| compound | symmetry | system | functional | remark | E_f [eV per atom] | expt. |
|---|---|---|---|---|---|---|
| tetragonal PbSn₄S₂Te₃ | I4/mmm, no. 139 | - | HSE06 hybrid DFT | - | -0.27 | - |
| tetragonal V₂CrCo | P4/mmm, no. 123 | - | r2SCAN meta-GGA | - | -0.07 | - |
| tetragonal Ti₂Pt₂Au₂InAl | P4̄m2, no. 115 | - | rMS-RPBEl | - | -0.69 | - |
| Sn2Si3 | I-4m2 | - | PET-OMat-S (machine-learned potential) | - | 0.15 | - |
| tetragonal CeRhPO | P4/nmm, no. 129 | - | r2SCAN meta-GGA | - | -2.24 | - |
| NbCoRuSn | F-43m | - | r2SCAN meta-GGA | - | -0.27 | - |
| BaCaLa2Rh | P4/mmm | - | r2SCAN meta-GGA | - | -0.31 | - |
| Nb3V3C2N4 | P3m1 | - | r2SCAN meta-GGA | - | -0.96 | - |
| monoclinic YbThGe₂O₇ | C2, no. 5 | - | r2SCAN meta-GGA | - | -2.73 | - |
| BaYAgTe2S | Cmcm | - | r2SCAN+rVV10 | - | -1.63 | - |
| tetragonal Cu₁₅Ta₃Nb₂S₂₀ | P4̄2m, no. 111 | - | r2SCAN meta-GGA | - | -0.72 | - |
| Pb4GeSe3Te2 | R-3m | - | r2SCAN meta-GGA | - | -0.47 | - |
| monoclinic AgMnS₂ | Cm, no. 8 | - | r2SCAN meta-GGA | - | -0.60 | - |
| cubic Sr₂Au₆In | Fm3̄m, no. 225 | - | PET-MAD-S 1.6 (machine-learned potential) | - | -0.59 | - |
| tetragonal LaRuRh₂B | P4/mmm, no. 123 | - | r2SCAN meta-GGA | - | -0.53 | - |
| trigonal Zr₂Sn₂S₅Se₂Te | P3m1, no. 156 | periodic 2/2 multilayer | BEEF-vdW | doubtful: it includes the strain energy of another functional's geometry | -0.87 | - |
| cubic CaAcZnGa | F4̄3m, no. 216 | - | r2SCAN meta-GGA | - | -0.42 | - |
| tetragonal Ba₄Sb₂S | I4̄2d, no. 122 | - | r2SCAN+rVV10 | - | -1.61 | - |
| tetragonal Ca₂YAg₂ | P4/mbm, no. 127 | - | r2SCAN meta-GGA | - | -0.22 | - |
| KLa5V2O13 | C2/m | - | r2SCAN meta-GGA | - | -3.37 | - |
| monoclinic Au₃P₁₁ | Cm, no. 8 | - | r2SCAN meta-GGA | - | -0.07 | - |
| tetragonal ordered Ta₂.₅Nb₀.₅Ir | P4̄m2, no. 115 | - | r2SCAN meta-GGA | - | -0.53 | - |
| cubic Ca₂Ag₆B | Fm3̄m, no. 225 | - | DFT (PBEsol) | - | 0.01 | - |
| Sr(VO)2(PO4)2·4H2O | Cc | - | r2SCAN+U | - | -2.02 | - |
| In3GaSe3S | Cm | - | DFT-LDA | - | -0.54 | - |
| rhombohedral Cd₂HgZnS₄ | R3m, no. 160 | - | TM | doubtful: it includes the strain energy of another functional's geometry | -0.49 | - |
| trigonal Ac₂SiCl₂ | P3̄m1, no. 164 | - | r2SCAN+rVV10 | - | -1.91 | - |
| monoclinic CuO | C2/m, no. 12 | - | DFT-LDA | - | -0.72 | CuO (monoclinic, C2/c): formation enthalpy -157.3 kJ/mol |
| La3GeP | Pmmn | - | r2SCAN+rVV10 | - | -1.13 | - |
| cubic CsPCl₆ | F4̄3m, no. 216 | - | SCAN | - | -1.13 | - |
| trigonal Cd₃ZnS₂Se₂ | P3m1, no. 156 | - | DFT (PBEsol) | - | -0.62 | - |
| Pb5Se3Te2 | Immm | - | r2SCAN meta-GGA | - | -0.59 | - |